Calculated properties

| Crystal | Space group | System | Functional | Remark | Result |
|---|---|---|---|---|---|
| Na₂VCl₆ | P-3, trigonal | - | HSE06 | - | calculated Eg^dir 2.33 eV |
| SrAg₂Ge₂ | I4/mmm, tetragonal | (001) facet, terminated by half a layer of Ag over Ge | r2SCAN | - | work function φ 4.1 eV |
| LiBa4Pb12 | Im-3m | - | r2SCAN | - | net magnetization 0.0 Bohr magnetons per atom |
| Mo₂Rh₂Pt₅ | C2/m, monoclinic | - | r2SCAN | - | 4d orbital population per Mo atom (occupied states) 5.1; DOS-weighted average of E − EF over occupied Mo 4d states -3.17 eV; 4d orbital population per Rh atom (occupied states) 8.2; DOS-weighted average of E − EF over occupied Rh 4d states -2.78 eV; 5d orbital population per Pt atom (occupied states) 8.8; DOS-weighted average of E − EF over occupied Pt 5d states -3.94 eV |
| BiIn | P4/mmm | - | LDA | - | average DOS within approximately ±0.2 eV of the Fermi level 0.562 states/eV per atom; average Fermi velocity 9.433 10⁵ m/s |
| Mn₃Cr₃W₂O₁₆ | P1, triclinic | - | r2SCAN+U | - | formation energy relative to the convex hull 100 meV atom⁻¹; mass per unit volume 5.83 g/cm³ |
| HfZrO4 | Pc | Si on Hf's site next to interstitial H, an ordered alloy | HSE06 | - | transition level (1+/1-) above Ev 3.61 eV; transition level (1+/1-) below Ec 1.97 eV |
| Ba₂InIrO₆ | C2/m, monoclinic | (20-1) facet, terminated by Ba over O, from the bulk band edges | HSE06 | - | surface ionisation energy 4.0 eV |
| Sr₄CaAu₂O₈ | I4/mmm, tetragonal | - | r2SCAN | - | formation energy relative to the convex hull 42 meV atom⁻¹; cohesive energy per atom 4.77 eV per atom; mass per unit volume 6.91 g/cm³; energy of formation including the spin-orbit interaction -2.195 eV per atom |
| CuGaAlO₄ | P4₁22, tetragonal | - | r2SCAN shifted to the HSE06 gap | - | refractive index perpendicular to the c axis at 589 nm 1.96; refractive index at 589 nm for light polarized along c 1.80 |
| Rb₂SnCl₆ | Fm-3m, cubic | (111) facet, terminated by RbCl₃ over Sn | r2SCAN+rVV10 | - | outward displacement of the outermost Cl atoms relative to the slab centre 0.01 angstrom; outward displacement of the outermost Rb atoms relative to the slab centre -0.19 angstrom |
| BaIr3Ge2 | P6/mmm | - | r2SCAN | - | EFG tensor eigenvalue Vzz for Ba 12.7 ×10²¹ V/m²; Ba-site field-gradient asymmetry parameter 0.00; size of the Ba NMR quadrupolar coupling CQ 72.5 MHz; max. NQR freq. (Ba) 36.3 MHz; EFG tensor eigenvalue Vzz for Ge -6.27 ×10²¹ V/m²; Ge-site field-gradient asymmetry parameter 0.00 |
| As₂TeS₂ | Cm, monoclinic | - | optB86b-vdW | - | volume 26 A^3/atom |
| Sc₅Bi₄Te | I4/m, tetragonal | - | r2SCAN | - | critical temperature for superconductivity with Coulomb parameter μ* = 0.10 0.00 K; critical temperature for superconductivity with Coulomb parameter μ* = 0.16 0.00 K |
| ErAgSn | P6₃mc, hexagonal | - | HSE06 | - | thermopower S (undoped, a direction, 300 K) -11 μV K⁻¹; thermopower S (undoped, a direction, 600 K) -20 μV K⁻¹; thermopower S (undoped, a direction, 900 K) -27 μV K⁻¹; undoped thermopower at room temperature with ∇T along c -10 μV K⁻¹; undoped thermopower at 600 K with ∇T along c -19 μV K⁻¹; undoped thermopower at 900 K with ∇T along c -23 μV K⁻¹ |
| CaLaAuSe3 | Cmcm | - | r2SCAN+rVV10 | - | formation energy relative to the convex hull 129 meV atom⁻¹; cohesive energy per atom 4.73 eV per atom; mass per unit volume 6.62 g/cm³; energy of formation including the spin-orbit interaction -1.670 eV per atom |
| a-Zr₀.₆₈Al₀.₁₆Si₀.₁₆O₁.₉₂ | - | - | r2SCAN | a learned potential made the glass | dielectric constant κ (static) 18.707 |
| Rb₄Ag₂H₃I₄F₅ | P1, triclinic | (11-1) facet | r2SCAN+rVV10 | - | γ_surf 0.3 J m-2 |
| Mg2MnTi3O8 | P213 | - | r2SCAN | - | E_f -3.0 eV per atom |
| HgBeTe₂ | I-42d, tetragonal | aluminum atom occupying a beryllium lattice site (Al_Be) | HSE06 | - | donor level (1+/0) above Ev 1.89 eV; donor level (1+/0) below Ec 0.02 eV |
| Sr₂FeMoO₆ | P4/mmm, tetragonal | - | vdW-DF | - | average DOS within approximately ±0.2 eV of the Fermi level 0.272 states/eV per atom; spin polarisation of the electronic states near the Fermi level -50.07 %; maximum spin magnetic moment on a single atom 3.419 μ_B |
| SiGe | Iba2, orthorhombic | - | LDA | - | E_f 0.1 eV per atom |
| CaIr₂Ge₂ | I4/mmm, tetragonal | - | PBEsol with spin–orbit coupling | - | electrical resistivity along the a axis at room temperature 22 μΩ·cm; resistivity ρc at room temperature 12 μΩ·cm |
| Ta4NbSn | C2/m | - | r2SCAN | - | reflectivity (450 nm) 52 %; reflectivity (550 nm) 55 %; reflectivity (633 nm) 55 %; reflectivity (650 nm) 56 % |
| Sb2Se2S | R-3m | electrons | HSE06 with spin–orbit coupling | - | S (300 K, doping 1e+18 cm⁻³) -223 μV K⁻¹; S (300 K, doping 1e+19 cm⁻³) -91 μV K⁻¹; S (300 K, doping 1e+20 cm⁻³) -42 μV K⁻¹ |
| hexagonal La₂O₃ | P-3m1, trigonal | silicon–nitrogen defect pair (Si_La–N_O) | HSE06 | N_O–Si_La(+6) may not be converged | magnetic moment (q = +6) 0 μ_B |
| Rb₄MnF₆ | R-3c, rhombohedral | - | HSE06 | - | calculated Eg^dir 4.69 eV |
| BaCu2Ga | R-3m | - | r2SCAN | - | T_vis of a 10 nm film 45 %; hyperbolic window width 0.00 eV; average interband ε₂ between 800 and 2500 nm 18 |
| C₂₃H₁₂OS₂ | C2, monoclinic | - | r2SCAN with spin–orbit coupling | - | r2SCAN band gap with spin-orbit coupling 0.77 eV |
| Sr₂ZnN₂(001) [I4/mmm]/InGa₃N₄(010) [Cm] [wurtzite (11-20)] | - | - | r2SCAN+rVV10 with HSE06 band edges | - | valence band step from InGa₃N₄ to Sr₂ZnN₂ -0.35 eV; conduction band step from InGa₃N₄ to Sr₂ZnN₂ -0.92 eV |
| Ni₃AuSn₂ | P-3m1, trigonal | - | LDA | - | E_f -0.1 eV per atom |
| Ba₃Ag₂Cd₂As₄ | P-3m1, trigonal | on the lattice of Ba3Au2Cd2As4 | PBEsol | - | lowest optical phonon frequency at Γ (imaginary shown as negative) 33.55 cm⁻¹ |